YCuBC in P4/nmm by r²SCAN+SOC => cell volume (Z = 2) 100.8 Å³
intermetallic Au8CuIn2 in Immm by DFT-r2SCAN => cell volume (Z = 2) 405.3 Å³, volume per atom 18.42 Å³
Sn3TeSe5 in P31m by r²SCAN+rVV10 => cell volume 247.3 Å³, number of atoms in the cell 9
trigonal selenium in P3221 by PBEsol+D3(BJ) => cell volume 66.89 Å³, number of atoms in the cell 3
Ni6BSi2 in P-62m by DFT-PBE => cell volume (Z = 1) 93.02 Å³
Zr4Te5S3 in Cm by r²SCAN+D3(BJ) => cell volume 680.7 Å³, number of formula units Z 2
intermetallic Sr2Ag in Pnnm by DFT-PBEsol => cell volume 249.0 Å³, number of formula units Z 2
zinc-blende calcia by PET-OMAD-S (machine-learned potential) => cell volume (8 atoms) 139.0 Å³, volume per atom 17.38 Å³